Formula; Space group; Method; Result
tetragonal Sr2NiWO6; -; r²SCAN+U; hole effective mass in the ab plane 1.8 m_e
TlTmSe2; R-3m; r²SCAN+rVV10; "hole effective mass in the ab plane 0.48 m_e; hole effective mass along c 0.15 m_e"
Sr2CaCu2O4Cl2; I4/mmm; r²SCAN; hole effective mass in the ab plane 0.34 m_e
Rb2ThUN4; P2/m; r²SCAN; "effective hole mass 18° away from the [10−1] direction 0.44 m_e; effective hole mass parallel to b 2.9 m_e; effective hole mass 11° away from the [101] direction 4.4 m_e"
Cs6AgCl5; C2/m; r²SCAN+rVV10; "effective hole mass 7° away from the [10−1] direction 6.3 m_e; effective hole mass parallel to b 11 m_e; effective hole mass 7° away from the [101] direction 14 m_e"
SrAl2SiO3N2; P212121; r²SCAN; "hole effective mass along a 3.0 m_e; effective hole mass parallel to b 7.6 m_e; hole effective mass along c 43 m_e"
Cs2Tb6N2Te7; C2/m; r²SCAN+rVV10; "effective hole mass parallel to b 0.15 m_e; mh at 18° to the (001) plane normal 0.85 m_e; hole effective mass at 18° from the a axis 1.5 m_e"
AgCuZnSnSe4; I-4; r²SCAN+rVV10; "hole effective mass in the ab plane 0.69 m_e; hole effective mass along c 0.54 m_e"
K3Pm2TmTe6; C2/m; r²SCAN+rVV10; "hole effective mass along a 0.38 m_e; effective hole mass parallel to b 0.38 m_e; hole effective mass mh* normal to the (001) plane 2.2 m_e"
Cs4NiP2S8; P-1; r²SCAN+rVV10; "hole effective mass at 12° from the a axis 13 m_e; hole mass 13° off the (010) normal 18 m_e; mh at 9° to the (001) plane normal 40 m_e"
AgSbOSe; P4/nmm; r²SCAN; "hole effective mass in the ab plane 0.27 m_e; hole effective mass along c 0.78 m_e"
ordered MgTe0.5Se0.5; R3m; r²SCAN+rVV10; "hole effective mass in the ab plane 0.68 m_e; hole effective mass along c 14 m_e"
LiSrNiF6; P-31c; r²SCAN+U; hole effective mass in the ab plane 11 m_e
CsMnP4O12; P2_1; r²SCAN+U; "effective hole mass parallel to b 4.8 m_e; hole effective mass along a 16 m_e"
CdNp4O12; P-1; r²SCAN; "effective hole mass 8° away from the [111] direction 9.6 m_e; effective hole mass 12° away from the [11−1] direction 15 m_e; effective hole mass 13° away from the [1−10] direction 37 m_e"
CsK2ZrCl8; P2/m; r²SCAN+rVV10; hole effective mass along a 0.058 m_e
InSb3Te6; P21/m; r²SCAN+rVV10; "effective hole mass parallel to b 0.47 m_e; effective hole mass 4° away from the [10−1] direction 1.2 m_e; effective hole mass 3° away from the [101] direction 1.7 m_e"
InAlVF6; P312; r²SCAN+U; hole effective mass in the ab plane 26 m_e
ordered Rb0.5Na0.5BH4; P3m1; r²SCAN; "hole effective mass in the ab plane 10 m_e; hole effective mass along c 29 m_e"
KCeS2; R-3m; r²SCAN+rVV10; hole effective mass in the ab plane 22 m_e
C15H14INO; P2_1; r²SCAN+rVV10; "effective hole mass parallel to b 19 m_e; effective hole mass mh parallel to [101] 26 m_e; effective hole mass 24° away from the [10−1] direction 46 m_e"
C18H18N2; P-1; r²SCAN+rVV10; "effective hole mass 9° away from the [011] direction 0.63 m_e; hole effective mass mh* at 8° from the (100) normal 2.4 m_e; effective hole mass 17° away from the [01−1] direction 4.7 m_e"
RbSCl3; P-1; r²SCAN+rVV10; "effective hole mass 13° away from the [10−1] direction 2.2 m_e; hole mass 12° off the (010) normal 4.2 m_e; effective hole mass 25° away from the [101] direction 5.6 m_e"
Rb3Nb3O6(BO3)2; P31m; r²SCAN; "hole effective mass in the ab plane 5.5 m_e; hole effective mass along c 20 m_e"
Sr2FeWO6; P-1; r²SCAN+U; "effective hole mass 3° away from the [1−1−1] direction 15 m_e; hole effective mass at 2° from the a axis 25 m_e"
K2ScNpTe4; P2/m; r²SCAN+rVV10; "effective hole mass parallel to b 0.23 m_e; effective hole mass 4° away from the [101] direction 7.5 m_e"
Gd2Ge2O7; P1; r²SCAN; "hole effective mass mh* at 18° from the (100) normal 11 m_e; hole mass mh at 17° off the b-axis 42 m_e"
Ca2Ga2O5; Ima2; r²SCAN; "hole effective mass along c 0.40 m_e; effective hole mass parallel to b 3.0 m_e"
Na3Nd2ErTe6; C2/m; r²SCAN+rVV10; "hole effective mass along a 0.42 m_e; effective hole mass parallel to b 0.42 m_e; hole effective mass mh* normal to the (001) plane 1.9 m_e"
Na3YBr6; P2_1/c; r²SCAN+rVV10; "mh at 5° to the (001) plane normal 1.1 m_e; hole effective mass at 5° from the a axis 5.2 m_e; effective hole mass parallel to b 7.4 m_e"
Tl2SrF8; C2/m; r²SCAN; "effective hole mass 11° away from the [10−1] direction 4.5 m_e; effective hole mass parallel to b 24 m_e; effective hole mass 16° away from the [101] direction 28 m_e"
Fr4HBr3; Cmmm; r²SCAN+rVV10; "hole effective mass along c 4.0 m_e; effective hole mass parallel to b 11 m_e; hole effective mass along a 26 m_e"